crystal; space group; theory; result
MgNiSr; Immm; r2SCAN meta-GGA; "distance to the convex hull 121 meV per atom; cohesion energy 2.71 eV/atom; electronic density of states at the Fermi level N(E_F) 0.40 per eV per atom; unenhanced Sommerfeld coefficient γ 2.85 mJ/(mol K²); crystallographic density D_x 3.76 g cm⁻³"
NbAu4Zn; P4/mmm; r2SCAN meta-GGA; "distance to the convex hull 9 meV per atom; cohesion energy 3.76 eV/atom; electronic density of states at the Fermi level N(E_F) 0.47 per eV per atom; unenhanced Sommerfeld coefficient γ 6.60 mJ/(mol K²); crystallographic density D_x 15.52 g cm⁻³; formation energy per atom including spin-orbit coupling -0.179 eV/atom"